At the DFT (r2SCAN) level, FeRu2Ir6 in C2/m shows an Ir–Ir nearest-neighbor distance of 2.63 Å, a nearest-neighbour Fe–Ir distance of 2.67 Å and a nearest-neighbour Ru–Ir distance of 2.67 Å.
At the DFT (r2SCAN) level, CdSO₄ in No. 63 shows a nearest-neighbour S–O distance of 1.46 Å and a nearest-neighbour Cd–O distance of 2.25 Å.
According to r2SCAN+rVV10, In₂S₃ in No. 12 has a nearest-neighbour In–S distance of 2.38 Å.
According to DFT (r2SCAN), YTaSi in No. 129 has a nearest-neighbour Ta–Si distance of 2.71 Å and a nearest-neighbour Y–Si distance of 2.97 Å.
According to DFT (r2SCAN), Zr₃PN₆ in No. 36 has a nearest-neighbour P–N distance of 1.62 Å and a nearest-neighbour Zr–N distance of 2.13 Å.
According to DFT (r2SCAN), KCuF5 in Immm has a nearest-neighbour Cu–F distance of 1.76 Å and a nearest-neighbour K–F distance of 2.84 Å.
At the DFT (r2SCAN) level, Sm₃CoAlS₇ in No. 173 shows a nearest-neighbour Al–S distance of 2.23 Å, a nearest-neighbour Co–S distance of 2.45 Å and a nearest-neighbour Sm–S distance of 2.81 Å.
According to DFT (r2SCAN), Eu₂PtN₂ in No. 139 has a nearest-neighbour Pt–N distance of 2.02 Å and a nearest-neighbour Eu–N distance of 2.37 Å.
According to DFT (r2SCAN), MgPd₃Au₂ in No. 65 has a nearest-neighbour Pd–Au distance of 2.77 Å and a nearest-neighbour Mg–Pd distance of 2.79 Å.
According to DFT (r2SCAN), La₂InGe in No. 11 has a nearest-neighbour In–Ge distance of 2.81 Å and a nearest-neighbour La–Ge distance of 3.22 Å.
At the r2SCAN+rVV10 level, RbCdSnCl₅ in No. 15 shows a nearest-neighbour Cd–Cl distance of 2.46 Å, a nearest-neighbour Sn–Cl distance of 2.73 Å and a nearest-neighbour Rb–Cl distance of 3.20 Å.
According to r2SCAN+rVV10, Tl5PS4Br2 in Amm2 has a nearest-neighbour P–S distance of 2.05 Å, a nearest-neighbour Tl–S distance of 3.06 Å and a nearest-neighbour Tl–Br distance of 3.16 Å.
According to r2SCAN+U, Ni₂MnSbO₆ in No. 1 has a nearest-neighbour Mn–O distance of 1.91 Å, a nearest-neighbour Sb–O distance of 1.93 Å and a nearest-neighbour Ni–O distance of 2.00 Å.
At the DFT (r2SCAN) level, La₂ScPt₄Si₃ in No. 115 shows a nearest-neighbour Pt–Si distance of 2.42 Å, a nearest-neighbour Sc–Pt distance of 2.62 Å and a nearest-neighbour La–Pt distance of 3.28 Å.
At the r2SCAN+rVV10 level, Sr4PdAu in C2/c shows a nearest-neighbour Sr–Pd distance of 2.98 Å and a nearest-neighbour Sr–Au distance of 3.05 Å.
According to r2SCAN+U, KScNpCl₆ in No. 15 has a nearest-neighbour Sc–Cl distance of 2.56 Å, a nearest-neighbour Np–Cl distance of 2.75 Å and a nearest-neighbour K–Cl distance of 3.12 Å.
According to DFT (r2SCAN), RbNaMoO₄ in No. 11 has a nearest-neighbour Mo–O distance of 1.76 Å, a nearest-neighbour Na–O distance of 2.34 Å and a nearest-neighbour Rb–O distance of 2.77 Å.
According to r2SCAN+rVV10, SiC6N4H8F6 in Cmmm has a nearest-neighbour N–H distance of 1.03 Å, a nearest-neighbour C–H distance of 1.08 Å, a C–C nearest-neighbor distance of 1.40 Å, a nearest-neighbour Si–F distance of 1.67 Å and a nearest-neighbour H–F distance of 1.70 Å.
At the r2SCAN+rVV10 level, C₁₆H₁₅N₃O₅ in No. 2 shows a nearest-neighbour H–N distance of 1.02 Å, a nearest-neighbour C–H distance of 1.08 Å, a nearest-neighbour C–N distance of 1.17 Å, a nearest-neighbour C–O distance of 1.22 Å, a nearest-neighbour O–N distance of 1.23 Å and a C–C nearest-neighbor distance of 1.35 Å.
According to DFT (r2SCAN), Y₂Ge in No. 189 has a nearest-neighbour Y–Ge distance of 2.94 Å.
According to DFT (r2SCAN), V₄Mo₂Al₃ in No. 12 has a nearest-neighbour V–Mo distance of 2.53 Å, a V–V nearest-neighbor distance of 2.54 Å and a nearest-neighbour V–Al distance of 2.67 Å.
According to DFT (r2SCAN), Ba2Zn2In in C2/m has a Zn–Zn nearest-neighbor distance of 2.46 Å, a nearest-neighbour Zn–In distance of 2.81 Å and a nearest-neighbour Ba–Zn distance of 3.39 Å.
According to DFT (r2SCAN), Ca₃RuC₄ in No. 12 has a C–C nearest-neighbor distance of 1.29 Å, a nearest-neighbour Ru–C distance of 2.00 Å and a nearest-neighbour Ca–C distance of 2.55 Å.
According to DFT (r2SCAN), Ni₄Cu₅ in No. 139 has a Ni–Ni nearest-neighbor distance of 2.39 Å, a nearest-neighbour Ni–Cu distance of 2.48 Å and a Cu–Cu nearest-neighbor distance of 2.49 Å.